DFT (r2SCAN) gives a random alloy of CuAl0.25In0.75S2 (space group I-42d) a mean nearest neighbour distances (Al–S) of 2.29 Å and a mean nearest neighbour distances (In–S) of 2.48 Å. DFT (r2SCAN) predicts that a random alloy of Zn0.2Mg1.8PN3 (space group Cmc21) has a mean nearest neighbour distances (Zn–N) of 2.06 Å and a mean nearest neighbour distances (Mg–N) of 2.09 Å. DFT (r2SCAN) predicts that a substitutionally disordered alloy of Mo0.25Sc0.75N (space group Fm-3m, No. 225) has a mean nearest neighbour distances (Sc–N) of 2.22 Å and a mean nearest neighbour distances (Mo–N) of 2.22 Å. DFT (r2SCAN) gives a substitutionally disordered alloy of YP0.25V0.75O4 (space group I4_1/amd, No. 141) a mean nearest neighbour distances (V–O) of 1.70 Å and a mean nearest neighbour distances (P–O) of 1.55 Å.